Computed values

Formula, Space group, Functional, Average interband contribution to Im(ε) in the 800–2500 nm range
BiLa3Te2, #65, r2SCAN+rVV10, 2.5
CInMgSc2, #123, r2SCAN, 18
In4IrLa, #51, r2SCAN, 34
La2Ru, #62, r2SCAN, 35
Ga3La2Si, #187, r2SCAN, 16
ThCu4Si3, P4/mmm, r2SCAN, 23
Pd8Sb2Te, #12, r2SCAN, 43
Mg2NbPd3, #123, r2SCAN, 42
LaAuSi, P-6m2, r2SCAN, 28
La3RuAl3Si2, P-62m, r2SCAN, 19
BaPb, #63, r2SCAN, 8.2
LiPaAsO, P4/nmm, r2SCAN, 10
Ti6CuP2, P-62m, r2SCAN, 34
Ni2RhTi2, #127, r2SCAN, 43
CoHf2P, #11, r2SCAN, 32
ordered Mg0.2Zn0.8Pt3, #123, r2SCAN, 36
HfPd8Al2, Immm, r2SCAN, 31
SrZnSn2, P21/m, r2SCAN, 18
Ag5Zn2Al, Pbam, r2SCAN, 23
AuSnY, #186, r2SCAN, 12
AlMnPd2, #123, r2SCAN, 27
IrRuW2, #51, r2SCAN, 22
Fe2Si2Tm, #139, r2SCAN, 27
AgP2Pd7, #139, r2SCAN, 39
CaGeIr2Si, #107, r2SCAN, 16
Nb4Ru5Al, P4/mmm, r2SCAN, 40
AlLa2Rh2, #71, r2SCAN, 35
NbRu2Ir, P4/mmm, r2SCAN, 42
CGd2I, #194, r2SCAN, 11
Pt2Sc, #141, r2SCAN, 24
AuNbZn4, #191, r2SCAN, 22
ordered TiGe0.75Si0.25, #11, r2SCAN, 41